Calculated properties

At the PBEsol+DMFT level, TiVB6 (space group Cm, monoclinic) shows a γ of 4.928 mJ/(mol K²).

According to PBEsol+DMFT, NbCo7 (space group Fm-3m, cubic) has a γ of 59.792 mJ/(mol K²).

At the r²SCAN+U level, SrFeSbO5 (space group C2/c) shows a heat capacity Cv at 50 K of 24.8 J/(mol K), a heat capacity Cv at 100 K of 64.8 J/(mol K), a heat capacity Cv at 200 K of 122.4 J/(mol K), a heat capacity Cv at 298 K of 152.8 J/(mol K), a heat capacity Cv at 600 K of 184.8 J/(mol K) and a heat capacity Cv at 1000 K of 193.6 J/(mol K).

At the r²SCAN+U level, ZnCoTeO6 (space group P-31c, trigonal) shows a heat capacity Cv at 50 K of 19.8 J/(mol K), a heat capacity Cv at 100 K of 57.6 J/(mol K), a heat capacity Cv at 200 K of 121.5 J/(mol K), a heat capacity Cv at 298 K of 162.0 J/(mol K), a heat capacity Cv at 600 K of 204.3 J/(mol K) and a heat capacity Cv at 1000 K of 216.9 J/(mol K).

At the DFT (r2SCAN) level, La2Ni2Al (space group Cmmm, orthorhombic) shows an energy above the convex hull of 64 meV atom⁻¹, a cohesive energy of the solid of 4.51 eV atom⁻¹, a total DOS at the Fermi energy of 0.63 per eV per atom, a bare linear specific-heat coefficient γb of 7.45 mJ/(mol K²) and a theoretical density of 6.44 g/cm³.

At the PET-OMAD-S (machine-learned potential) level, Al4PAs3 (space group I-42m) shows a min. optical phonon freq. at Γ (imag. as negative) of 94.12 1/cm, an αV/3 (300 K) of 3.054 ×10⁻⁶ K⁻¹, a thermodynamic Grüneisen parameter γth at 300 K of 0.399, an isobaric heat capacity at 300 K of 174.72 J/(mol K) and a third-law entropy at 298.15 K of 214.08 J/(mol K).

At the PBEsol+DMFT level, Cr6S (space group P-31m, trigonal) shows a γ of 20.363 mJ/(mol K²).

According to r²SCAN+rVV10, Ba3In2As4 (space group C2/m, monoclinic) has a lattice vibrational entropy at 50 K of 70.2 J/(mol K), a lattice vibrational entropy at 100 K of 173.7 J/(mol K), a lattice vibrational entropy at 200 K of 311.4 J/(mol K), a lattice vibrational entropy at 298 K of 396.9 J/(mol K), a lattice vibrational entropy at 600 K of 551.7 J/(mol K) and a lattice vibrational entropy at 1000 K of 666.0 J/(mol K).

According to PBEsol+DMFT, the Zr2NbAu(110) surface (space group P4/mmm, tetragonal) (thickness t = 4.8 Å) has a γ of 13.804 mJ/(mol K²).

At the DFT (r2SCAN) level, HfVSb (space group I4/mmm, tetragonal) shows an energy above the convex hull of 12 meV atom⁻¹, a cohesive energy of the solid of 4.95 eV atom⁻¹, a total DOS at the Fermi energy of 0.49 per eV per atom, a bare linear specific-heat coefficient γb of 3.48 mJ/(mol K²), a theoretical density of 10.06 g/cm³ and a formation energy with SOC of -0.427 eV atom⁻¹.

According to PBEsol+DMFT, Ta2CrRu (space group Fm-3m, cubic) has a γ of 3.420 mJ/(mol K²).

At the r²SCAN+rVV10, harmonic, at constant volume level, sulvanite-type Cu3TaTe4 shows a harmonic heat capacity at 298 K by r2SCAN of 192.0 J/(mol K).

At the DFT (r2SCAN) level, Pd2Au3Zn (space group P-1, triclinic) shows an energy above the convex hull of 55 meV atom⁻¹, a cohesive energy of the solid of 3.54 eV atom⁻¹, a total DOS at the Fermi energy of 0.33 per eV per atom, a bare linear specific-heat coefficient γb of 4.62 mJ/(mol K²), a theoretical density of 15.02 g/cm³ and a formation energy with SOC of -0.222 eV atom⁻¹.

According to DFT (r2SCAN), CaRhN (space group P42/mmc) has an energy above the convex hull of 0.0 meV atom⁻¹, a cohesive energy of the solid of 4.82 eV atom⁻¹, a total DOS at the Fermi energy of 0.42 per eV per atom, a bare linear specific-heat coefficient γb of 2.97 mJ/(mol K²) and a theoretical density of 5.39 g/cm³.

At the DFT (r2SCAN) level, Nb2Rh5Al (space group Pbam, orthorhombic) shows an energy above the convex hull of 0.0 meV atom⁻¹, a cohesive energy of the solid of 6.18 eV atom⁻¹, a total DOS at the Fermi energy of 0.18 per eV per atom, a bare linear specific-heat coefficient γb of 3.28 mJ/(mol K²) and a theoretical density of 10.36 g/cm³.

At the PBEsol+DMFT level, L12 TiCo3 (ε_biax = -1.2% in the (110) plane) shows a γ of 23.428 mJ/(mol K²).

At the PBEsol+DMFT level, a slab cut parallel to the (100) plane of Ir8Rh (roughly 8 Å in thickness, a {110} face of the cubic parent, outermost iridium substituted with gold) shows a γ of 33.651 mJ/(mol K²).

According to r²SCAN+U, Sr6Ca2Co5Fe3O24 (space group P1, triclinic) has an energy above the convex hull of 59 meV atom⁻¹, a total DOS at the Fermi energy of 0.11 per eV per atom, a bare linear specific-heat coefficient γb of 10.4 mJ/(mol K²) and a theoretical density of 5.36 g/cm³.

According to PBEsol+DMFT, MgLuNi2P2 (space group P-3m1) has a γ of 5.010 mJ/(mol K²).

According to DFT (r2SCAN), Ti2CoIn (space group P4/mmm, tetragonal) has an energy above the convex hull of 63 meV atom⁻¹, a cohesive energy of the solid of 4.40 eV atom⁻¹, a total DOS at the Fermi energy of 0.41 per eV per atom, a bare linear specific-heat coefficient γb of 3.84 mJ/(mol K²) and a theoretical density of 6.82 g/cm³.

At the DFT (r2SCAN) level, Ti2MoGa (space group P4/mmm, tetragonal) shows an energy above the convex hull of 11 meV atom⁻¹, a cohesive energy of the solid of 4.87 eV atom⁻¹, a total DOS at the Fermi energy of 0.58 per eV per atom, a bare linear specific-heat coefficient γb of 5.52 mJ/(mol K²) and a theoretical density of 6.89 g/cm³.

At the DFT (r2SCAN) level, Y2Ni3ZnSn4 (space group P-4m2) shows an energy above the convex hull of 53 meV atom⁻¹, a cohesive energy of the solid of 4.15 eV atom⁻¹, a total DOS at the Fermi energy of 0.36 per eV per atom, a bare linear specific-heat coefficient γb of 8.4 mJ/(mol K²), a theoretical density of 7.58 g/cm³ and a formation energy with SOC of -0.477 eV atom⁻¹.

According to DFT (r2SCAN), Pd5GeBi (space group P4/mmm, tetragonal) has an energy above the convex hull of 0.0 meV atom⁻¹, a cohesive energy of the solid of 4.18 eV atom⁻¹, a total DOS at the Fermi energy of 0.39 per eV per atom, a bare linear specific-heat coefficient γb of 6.44 mJ/(mol K²), a theoretical density of 11.47 g/cm³ and a formation energy with SOC of -0.335 eV atom⁻¹.

At the DFT (r2SCAN) level, Rb5Np2F12 (space group C2/m, monoclinic) shows an energy above the convex hull of 37 meV atom⁻¹, a cohesive energy of the solid of 4.71 eV atom⁻¹, a total DOS at the Fermi energy of 0.50 per eV per atom, a bare linear specific-heat coefficient γb of 22.4 mJ/(mol K²), a theoretical density of 4.86 g/cm³ and a formation energy with SOC of -3.484 eV atom⁻¹.